We ran PBEsol0 on tetragonal Ca4BiTe2Br (I4/mmm) and found that its frequency of the lowest Γ-point optical mode (negative values denote imaginary frequencies) is 51.46 1/cm. When Sr2MnO3 (Immm) (+1% uniaxial strain along [010], other dimensions held) is calculated with r²SCAN, the frequency of the lowest Γ-point optical mode (negative values denote imaginary frequencies) is 123.1 1/cm. When monoclinic ordered InP0.2As0.4Sb0.4 (C2/m) is calculated with r²SCAN, the frequency of the lowest Γ-point optical mode (negative values denote imaginary frequencies) is 42.07 1/cm. We ran r²SCAN on tetragonal Ba2IrO4 (I4/mmm) (+3.6% shear strain between [100] and [001]) and found that its frequency of the lowest Γ-point optical mode (negative values denote imaginary frequencies) is 95.40 1/cm.